Computed values

We ran RPBE on rock-salt LaP (Fm-3m) and found that its unit cell volume (Z = 4) is 226.6 Å³.
We ran PET-OMat-S (machine-learned potential) on Lu1 Mg3 Te4 (Cmmm, orthorhombic) and found that its unit cell volume (Z = 2) is 441.9 Å³.
When Al5 N4 Sb1 (R3m, rhombohedral) is calculated with PET-MAD-S 1.6 (machine-learned potential), the unit cell volume (hexagonal axes) is 404.5 Å³, the number of formula units Z is 3 and the volume per atom is 13.48 Å³.
We ran DFT-r2SCAN on Ir2CuZn (P4mm) and found that its unit cell volume (4 atoms) is 53.99 Å³.
We ran optB86b-vdW on AgBiO2 (Aem2) and found that its unit cell volume is 265.1 Å³ and its number of formula units Z is 4.
We ran DFT-PBEsol on Na2 Nb1 O6 Ta1 (R3, rhombohedral) and found that its unit cell volume (hexagonal axes) is 356.5 Å³ and its number of atoms in the cell is 30.
When CuBe3 (P63/mmc) is calculated with DFT-r2SCAN, the unit cell volume is 70.40 Å³, the number of formula units Z is 2 and the volume per atom is 8.800 Å³.
We ran TPSS on Al2 Ga1 N3 (P3m1, trigonal) and found that its unit cell volume is 65.40 Å³ and its number of atoms in the cell is 6.
We ran rVV10 on S3 Se3 Sn2 V1 (R3, rhombohedral) and found that its unit cell volume (hexagonal axes, Z = 3) is 646.3 Å³.
We ran DFT-r2SCAN on Mg2Co12P7 (P-6) and found that its unit cell volume is 235.8 Å³, its number of atoms in the cell is 21 and its volume per atom is 11.23 Å³.
We ran DFT-r2SCAN on La3 Pd4 Zn7 (Immm, orthorhombic) and found that its unit cell volume (Z = 2) is 535.6 Å³.
We ran r2SCAN+U on Lu3 Ni2 O9 Ta1 (P2_12_12_1, orthorhombic) and found that its unit cell volume (Z = 4) is 675.6 Å³.